First-principles data

Formula, Space group, Theory, Result
Ba6ZrO8, Fm-3m, r2SCAN shifted to the HSE06 gap, threshold energy for direct absorption of 10 per micrometer 4.71 eV; coefficient of direct absorption for 589 nm light 0.00 per μm; ideal PCE at 0.5 μm absorber thickness (direct transitions only) 0.0 %
Mn7FeO10Cl3, Fm-3m, r2SCAN+U shifted to the HSE06 gap, threshold energy for direct absorption of 10 per micrometer 3.67 eV; coefficient of direct absorption for 589 nm light 0.00 per μm; ideal PCE at 0.5 μm absorber thickness (direct transitions only) 4.5 %
cubic FrLa3F10, "Fm-3m, cubic", r2SCAN shifted to the HSE06 gap with spin–orbit coupling, threshold energy for direct absorption of 10 per micrometer 9.25 eV; coefficient of direct absorption for 589 nm light 0.00 per μm; ideal PCE at 0.5 μm absorber thickness (direct transitions only) 0.0 %
monoclinic BaTe2, "C2/c, monoclinic", r2SCAN+rVV10 shifted to the HSE06 gap, threshold energy for direct absorption of 10 per micrometer 1.31 eV; ideal PCE at 0.5 μm absorber thickness (direct transitions only) 26.0 %
cubic Rb4CaCd3F12, "Im-3m, cubic", r2SCAN shifted to the HSE06 gap, threshold energy for direct absorption of 10 per micrometer 7.62 eV; coefficient of direct absorption for 589 nm light 0.00 per μm; ideal PCE at 0.5 μm absorber thickness (direct transitions only) 0.0 %
ScVF6, Fm-3m, r2SCAN+U shifted to the HSE06 gap, threshold energy for direct absorption of 10 per micrometer 6.00 eV; coefficient of direct absorption for 589 nm light 0.00 per μm; ideal PCE at 0.5 μm absorber thickness (direct transitions only) 0.3 %
cubic Sr4Al6O12(SO4), "I-43m, cubic", r2SCAN shifted to the HSE06 gap, threshold energy for direct absorption of 10 per micrometer 7.82 eV; coefficient of direct absorption for 589 nm light 0.00 per μm; ideal PCE at 0.5 μm absorber thickness (direct transitions only) 0.0 %
Fr2KYbF6, Fm-3m, r2SCAN shifted to the HSE06 gap, threshold energy for direct absorption of 10 per micrometer 10.26 eV; coefficient of direct absorption for 589 nm light 0.00 per μm; ideal PCE at 0.5 μm absorber thickness (direct transitions only) 0.0 %
cubic CaHF, "F-43m, cubic", r2SCAN shifted to the HSE06 gap, threshold energy for direct absorption of 10 per micrometer 6.62 eV; coefficient of direct absorption for 589 nm light 0.00 per μm; ideal PCE at 0.5 μm absorber thickness (direct transitions only) 0.0 %
monoclinic C2N3S3, "P2_1/c, monoclinic", r2SCAN+rVV10 shifted to the HSE06 gap, threshold energy for direct absorption of 10 per micrometer 1.69 eV; ideal PCE at 0.5 μm absorber thickness (direct transitions only) 23.3 %
(NH4)2B12H12, Fm-3, r2SCAN+rVV10 shifted to the HSE06 gap, threshold energy for direct absorption of 10 per micrometer 7.77 eV; coefficient of direct absorption for 589 nm light 0.00 per μm; ideal PCE at 0.5 μm absorber thickness (direct transitions only) 0.0 %
C18H14O2S2, P-1, r2SCAN+rVV10 shifted to the HSE06 gap, threshold energy for direct absorption of 10 per micrometer 1.62 eV; ideal PCE at 0.5 μm absorber thickness (direct transitions only) 22.6 %
rock-salt CsBr, Fm-3m, r2SCAN+rVV10 shifted to the HSE06 gap, threshold energy for direct absorption of 10 per micrometer 6.11 eV; coefficient of direct absorption for 589 nm light 0.00 per μm; ideal PCE at 0.5 μm absorber thickness (direct transitions only) 0.0 %
cubic Ba2PuTiO6, "Fm-3m, cubic", r2SCAN shifted to the HSE06 gap, threshold energy for direct absorption of 10 per micrometer 3.72 eV; coefficient of direct absorption for 589 nm light 0.00 per μm; ideal PCE at 0.5 μm absorber thickness (direct transitions only) 0.9 %
rhombohedral Ra3Fe2O8, "R-3m, rhombohedral", r2SCAN+U shifted to the HSE06 gap, threshold energy for direct absorption of 10 per micrometer 1.85 eV; ideal PCE at 0.5 μm absorber thickness (direct transitions only) 20.9 %
cubic La2Ti3O9, "I23, cubic", r2SCAN shifted to the HSE06 gap, threshold energy for direct absorption of 10 per micrometer 4.65 eV; coefficient of direct absorption for 589 nm light 0.00 per μm; ideal PCE at 0.5 μm absorber thickness (direct transitions only) 0.1 %
monoclinic CaCrSiO5, "C2/c, monoclinic", r2SCAN+U shifted to the HSE06 gap, threshold energy for direct absorption of 10 per micrometer 1.99 eV; ideal PCE at 0.5 μm absorber thickness (direct transitions only) 16.7 %
Rb2NpCl6, Fm-3m, r2SCAN+rVV10 shifted to the HSE06 gap, threshold energy for direct absorption of 10 per micrometer 5.43 eV; coefficient of direct absorption for 589 nm light 0.00 per μm; ideal PCE at 0.5 μm absorber thickness (direct transitions only) 0.3 %
monoclinic Tl3Ac2NpS6, "C2/m, monoclinic", r2SCAN+rVV10 shifted to the HSE06 gap, threshold energy for direct absorption of 10 per micrometer 2.72 eV; coefficient of direct absorption for 589 nm light 0.00 per μm
Ag2ZrTeO6, Fm-3m, r2SCAN shifted to the HSE06 gap, threshold energy for direct absorption of 10 per micrometer 5.12 eV; coefficient of direct absorption for 589 nm light 0.00 per μm; ideal PCE at 0.5 μm absorber thickness (direct transitions only) 0.0 %
cubic Cr3B7O13Br, -, r2SCAN+U shifted to the HSE06 gap, threshold energy for direct absorption of 10 per micrometer 6.31 eV; coefficient of direct absorption for 589 nm light 0.00 per μm; ideal PCE at 0.5 μm absorber thickness (direct transitions only) 0.0 %
cubic Hg3(AsO4)Br, "P2_13, cubic", r2SCAN shifted to the HSE06 gap, threshold energy for direct absorption of 10 per micrometer 3.18 eV; coefficient of direct absorption for 589 nm light 0.00 per μm; ideal PCE at 0.5 μm absorber thickness (direct transitions only) 3.4 %
monoclinic C13H10N4, "Cc, monoclinic", r2SCAN+rVV10 shifted to the HSE06 gap, threshold energy for direct absorption of 10 per micrometer 2.13 eV